Simulation summary

Within r2SCAN, S_O (next to 1 Ir) in tetragonal Ba2IrO4 (I4/mmm) (1 in every 20 substituted) is found to have a unit cell dimension a of 4.031 angstrom, a cell parameter along the c axis of 13.62 angstrom, an average distance from the dopant site to its nearest neighbor of 2.326 angstrom and an atomic volume change ΔΩ/Ω0 of 3.076 %.
Within r2SCAN, SrGa4O7 (C2/c) is found to have a root-mean-square displacement of Sr along one axis at 298 K of 0.092 angstrom, a root-mean-square displacement of Ga along one axis at 298 K of 0.079 angstrom and a root-mean-square displacement of O along one axis at 298 K of 0.100 angstrom.
tetragonal CuNiO3SeSr2 (P4/nmm) was studied in SOGGA, where its ΔHf equals -1.64 eV/atom.
Within r2SCAN+U, a disordered solid solution of LaV0.75Co0.25O3 (P21/c) is found to have an atomic volume of 12.2 Å³ per atom.
a-Ni0.7B0.3 was studied in r2SCAN (remark: a learned potential made the glass), where its mass per unit volume equals 8.06 g/cc.
rhombohedral INaNi2O6 (R3) was studied in r2SCAN+U (remark: without scattering by spins), where its lattice thermal conductivity along the a axis at 300 K from the Boltzmann transport equation with r2SCAN+U equals 7.26 W/(m K), its κ_lat,b (300 K, BTE, r²SCAN+U) equals 7.26 W/(m K), its κph ∥ c (300 K, BTE, r2SCAN with Hubbard U) equals 6.19 W/(m K), its largest principal value of the r2SCAN+U BTE lattice thermal conductivity tensor at 300 K equals 7.26 W/(m K) and its κl,avg (300 K, isotopically pure, BTE, r²SCAN+U) equals 6.93 W/(m K).
orthorhombic GaOSc4Zn (Cmcm) was studied in r2SCAN, where its optical reflectivity R at 450 nm equals 48 %, its optical reflectivity R at 550 nm equals 49 %, its optical reflectivity R at 633 nm equals 53 % and its optical reflectivity R at 650 nm equals 52 %.
B19 TiNi (Pmma) was studied in r2SCAN+rVV10, where its D(E) averaged from about 0.2 eV below to about 0.2 eV above EF equals 0.855 states/eV per atom and its mean magnitude of the group velocity on the Fermi surface equals 3.004 10⁵ m/s.
Within HSE06, O on N's site next to O on N's site in wurtzite AlN (P63mc) is found to have a metastable (−1/−2) CTL above the VBM of 5.43 eV and a metastable (−1/−2) CTL below the CBM of 0.16 eV.
Within r2SCAN, tetragonal Mg2Sb (I4/mmm) is found to have an average partial charge on magnesium by Bader partitioning of 1.32 e and an average partial charge on antimony by Bader partitioning of -2.64 e.
Within r2SCAN, orthorhombic ErLaO3 (Pnma) (300 K) is found to have an a-axis κph within one 100 nm crystallite of 1.8 W/(m K), an intragrain lattice thermal conductivity along b for a grain size of 100 nm of 1.8 W/(m K) and a κL ∥ c (within one 100 nm grain) of 1.7 W/(m K).
Within r2SCAN, rhombohedral Fe5Si2V (R-3m) is found to have an energy above the convex hull of 29 meV atom⁻¹, a cohesive energy (E_coh) of 4.93 eV/atom and a theoretical density of 7.40 g/cc.
Within r2SCAN+U shifted to the HSE06 gap, tetragonal CrF4Ra (I4/mcm) is found to have a n(E ⊥ c) at 589 nm of 1.55 and an index of refraction along c at a wavelength of 589 nm of 1.54.
Within r2SCAN, tetragonal NiPdSi2Zr (I-4m2) is found to have a D(E) averaged from about 0.2 eV below to about 0.2 eV above EF of 0.558 states/eV per atom, a G_Hill of 74.35 GPa, a VRH-averaged elastic modulus E of 195.7 GPa, an elastic stiffness c11 of 243.0 GPa, an elastic stiffness c12 of 125.0 GPa and an elastic stiffness c13 of 144.9 GPa.
Within r2SCAN, AgTeO (P1) is found to have an atomic volume of 20.4 Å³ per atom.
Within r2SCAN, trigonal Cs3F9Na2Sc (P-3m1) is found to have a Sc 3d partial density of states at the Fermi level per eV per Sc atom of 0.001 and a F 2p partial density of states at the Fermi level per eV per F atom of 0.57.
Within r2SCAN, TiVAl2 (I4/mmm) is found to have a net magnetization of 0.09 μB per atom.
Within r2SCAN+rVV10, against HSE06's band edges, Rh_Sb in monoclinic S2Sb (C2/m) is found to have a defect acceptor level above the valence band edge of 0.99 eV and a distance of the deepest charge transition level from the closer band edge of 0.73 eV.
Within r2SCAN+rVV10, Bi3Te2Se2 (C2/m) is found to have an unscreened Drude plasma energy of 2.77 eV, a minimum unscreened plasma energy over polarizations of 1.56 eV, a lowest-energy plasmon of 15.47 eV, a solar absorptance αs (opaque) of 51 %, a VLT (10 nm film) of 15 % and a spectral extent of optical hyperbolicity of 0.02 eV.
Within r2SCAN + spin-orbit coupling, trigonal BrEu2H3 (P-3m1) is found to have a μ_orb of Eu (spins ∥ a) of -0.055 Bohr magnetons.
NaIO3 (Pnma) (at 300 K) was studied in r2SCAN, where its frequency ω at which the normalized cumulative κL reaches 50% equals 52 cm⁻¹ and its frequency ω at which the normalized cumulative κL reaches 90% equals 177 cm⁻¹.
monoclinic CrNi3Pt (C2/m) was studied in r2SCAN, where its Vzz at the Cr nucleus equals -0.60 ×10²¹ V/m², its magnitude of the Cr quadrupole coupling constant equals 2.18 MHz and its highest NQR transition frequency for Cr equals 1.10 MHz.
glassy As34Ge26Se40 was studied in r2SCAN with HSE06's shift (remark: a learned potential made the glass), where its refractive index at 1550 nm equals 3.122.
monoclinic NiSe4Te (C2/m) was studied in r2SCAN+rVV10, where its abs(m_spin) on Ni (SOC) equals 0.30 Bohr magnetons and its total spin moment (SOC included) equals 0.28 μB per formula unit.
tetragonal AsRbRh (P4/nmm) was studied in r2SCAN+rVV10, where its ρλ along the worst axis equals 164 ×10⁻¹⁶ Ω m².
monoclinic KNpRb2Se4 (P2/m) was studied in r2SCAN+rVV10 shifted to the HSE06 gap, where its computed absorption edge offset above Eg equals 0.25 eV, its optical absorption edge at 10 μm⁻¹ (direct transitions only) equals 1.31 eV, its absorption coefficient at 589 nm from direct transitions equals 8.1 per μm and its limiting efficiency of a 0.5-micrometre-thick solar cell based on the direct absorption spectrum equals 22.4 %.
monoclinic CoPtSi2 (P21) was studied in PBEsol, where its D(E) averaged from about 0.2 eV below to about 0.2 eV above EF equals 0.405 states/eV per atom.
Within r2SCAN+rVV10, amorphous Hf38Zr36Ta26 oxide (remark: a learned potential made the glass) is found to have a density (d) of 7.752 g/cc, a Young's modulus (Y) of 127.391 GPa, an average number of nearest neighbors per cation of 6.335, a bond length averaged over all bonds of 2.086 angstrom and a formation energy relative to the pure elements of -3.505 eV/atom.
Within r2SCAN+U shifted to the HSE06 gap, triclinic FeMoO7V (P-1) is found to have a n∞ of 2.09, an ε_inf of 4.36, a refractive index at 589 nm of 2.17, a birefringence Δn at long wavelengths of 0.103, a double refraction for 589 nm light of 0.113 and an Abbe number (νd) of 17.
Within r2SCAN, CaAuInAl (Amm2) is found to have a Vzz at the In nucleus of -4.03 ×10²¹ V/m², a (Vxx − Vyy)/Vzz at the In site of 0.81, a magnitude of the In quadrupole coupling constant of 75.3 MHz, a highest NQR transition frequency for In of 11.9 MHz, a Vzz at the Al nucleus of 1.77 ×10²¹ V/m² and a (Vxx − Vyy)/Vzz at the Al site of 0.49.
tetragonal FPSrZn (P4/nmm) (600 K) was studied in r2SCAN, where its lattice contribution to the thermal conductivity parallel to a equals 3.2 W/(m K), its lattice thermal conductivity κl in the b direction equals 3.2 W/(m K) and its κL,c equals 2.2 W/(m K).
tetragonal AuBaMgSn2 (I-4m2) was studied in r2SCAN, where its interband contribution to ε2 at 0.5 eV equals 10, its interband contribution to ε2 at 0.75 eV equals 13, its interband contribution to ε2 at 1 eV equals 13, its interband contribution to ε2 at 1.25 eV equals 20, its interband contribution to ε2 at 1.5 eV equals 19 and its interband contribution to ε2 at 2 eV equals 15.